Simulation summary

When monoclinic germylrubidium (RbGeH3) (P2_1/m) is calculated with r2SCAN shifted to the HSE06 gap, the refractive index at 589 nm (at 38° from c) is 1.94, the refractive index at 589 nm (along b) is 1.96 and the refractive index at 589 nm (at 18° from a) is 1.98.

When monoclinic calcium mercury bromide Ca2HgBr6 (C2/m) is calculated with r2SCAN+rVV10, the formation energy is -1.70 eV/atom.

We ran DFT (r2SCAN) on cubic VWCrMn intermetallic (F-43m) and found that its mean Bader basin volume (V) is 10.0 Å³, its mean Bader basin volume (W) is 17.4 Å³, its mean Bader basin volume (Cr) is 11.6 Å³ and its mean Bader basin volume (Mn) is 12.6 Å³.

We ran r2SCAN+D3(BJ) on orthorhombic Al5N3O3 (Pmm2) and found that its calculated band gap is 4.17 eV.

We ran r2SCAN with HSE06's shift on amorphous In86Zn8Al6 oxide (remark: a learned potential made the glass) and found that its refractive index at 633 nm is 2.117.

When cubic barium gold germanide BaAuGe (P2_13) is calculated with DFT (r2SCAN), the volume is 27.9 Å³/atom.

We ran DFT-PBEsol on Be2SSe (P-4m2) (at 8 GPa) and found that its lowest optical phonon at the zone centre (negative if imaginary) is 173.6 cm⁻¹, its mean lattice thermal conductivity at 300 K is 128.4 W/(m K), its lattice thermal conductivity across the c axis at 300 K is 145.7 W/(m K), its lattice thermal conductivity along the c axis at 300 K is 93.78 W/(m K) and its mean lattice thermal conductivity at 300 K with a single isotope of each element is 183.3 W/(m K).

We ran DFT (r2SCAN) on cubic HfCoNiGa intermetallic (F-43m) (remark: metallic, and in good metals electrons carry most of the heat) and found that its bulk over shear modulus is 2.03, its longitudinal sound speed is 5.07 km/s, its transverse sound speed is 2.76 km/s, its mean sound speed is 3.08 km/s, its Debye temperature is 383 K and its minimum lattice thermal conductivity is 1.0 W/(m K).

We ran DFT (r2SCAN) on Cs2Ca2Si3O9 (Pc) and found that its electrons per atom (filled shells, Cs 5p) is 5.9, its band centre from the valence band top (filled shells, Cs 5p) is -6.57 eV, its electrons per atom (filled shells, Si 3p) is 0.9, its band centre from the valence band top (filled shells, Si 3p) is -3.84 eV, its electrons per atom (filled shells, O 2p) is 5.2 and its band centre from the valence band top (filled shells, O 2p) is -1.98 eV.

When monoclinic LaCuAu11 intermetallic (C2/m) is calculated with DFT (r2SCAN), the electrons per atom (filled shells, Au 5d) is 9.7 and the band centre from the Fermi level (filled shells, Au 5d) is -4.44 eV.

When monoclinic CrTeSe (P2_1/m) is calculated with r2SCAN+rVV10, the bulk modulus is 41 GPa.

We ran DFT (r2SCAN) on hexagonal barium neodymium ruthenium oxide Ba3NdRu2O9 (P6_3/mmc) and found that its electron density of states mass is 2.3 m_e, its effective density of conduction states at 300 K is 8.8e+19 per cm³, its distance to the next conduction band of its spin is 0.03 eV, its hole mass is 12 m_e, its hole density of states mass is 11 m_e and its effective density of valence states at 300 K is 9.6e+20 per cm³.

We ran r2SCAN with independent particles and HSE06's gap on trigonal Ba3Ge6O9N4 (P3) (gap: HSE06, wavelength: 589, thickness: 500) and found that its spread of the onset of absorption between polarisations is 0.01 eV, its absorption coefficient at 589 nm is 0.00 per μm, its limiting solar efficiency of a film 500 nm thick is 0.0 %, its electronic permittivity by independent particles is 3.34 and its Abbe number is 43.1.

When trigonal U2H2BrCl3 (P3m1) is calculated with r2SCAN+rVV10, the sizes of spin moments (with spin-orbit coupling, U) is 2.17 μB.

When HfAs2 (Pnma) is calculated with the RPA on formation and cohesion (on r2SCAN's orbitals), the cohesive energy by the RPA is 4.80 eV per atom and the formation energy by the RPA is -0.80 eV per atom.

We ran DFT (r2SCAN) on cubic W3Al intermetallic (Pm-3n) and found that its states at the Fermi level is 0.39 per eV per atom.

We ran DFT-PBEsol on a (0 1 0)-oriented surface of rhombohedral sodium silver fluoride NaAgF2 (R-3m) (thickness t = 9.8 Å) and found that its surface energy is 0.27 J/m2.

We ran DFT (r2SCAN) on the Mössbauer hyperfine parameters of 119Sn in tetragonal Sr4Au7Sn9 intermetallic (P-4m2) and found that its mean isomer shift against CaSnO3 or SnO2 is 2.11 mm/s.

We ran DFT (r2SCAN) on tetragonal vanadium nickel silicide VNi6Si (P4/mmm) and found that its elastic constant (C11) is 343 GPa, its elastic constant (C12) is 184 GPa, its elastic constant (C13) is 189 GPa, its elastic constant (C33) is 330 GPa, its elastic constant (C44) is 146 GPa and its elastic constant (C66) is 146 GPa.

When hexagonal Mg2Ni3Sn intermetallic (P6_3/mmc) is calculated with DFT (r2SCAN), the unscreened plasma energy of free electrons is 3.41 eV, the least unscreened plasma energy over polarisations is 3.03 eV, the lowest plasmon is 14.80 eV, the plasmonic quality −ε1/ε2 at 633 nm is 0.58, the sunlight absorbed by an opaque piece is 37 % and the daylight through a 10 nm film is 35 %.

We ran hybrid DFT (HSE06) on tetragonal lithium cadmium tin telluride Li2Cd13Sn2Te16 (P-42m) and found that its calculated band gap is 0.78 eV.

When O on S's site in Ge2P2S6 (Pc) (site 2a at 0.2 0.07 0.34, in the growth that favours it most) is calculated with r2SCAN+rVV10 with HSE06 band edges, the formation energy with Fermi level in mid gap is 0.51 eV.

We ran DFT (r2SCAN) on monoclinic ZrTeO5 (C2/c) (temp. 600 K) and found that its lattice thermal conductivity (a) is 9.8 W/(m K), its lattice thermal conductivity (b) is 5.4 W/(m K) and its lattice thermal conductivity (c) is 5.3 W/(m K).

When hexagonal Y2Au3Al6 intermetallic (P-62m) is calculated with DFT (r2SCAN), the mean Bader charge (Y) is 1.79 e and the mean Bader charge (Al) is 1.11 e.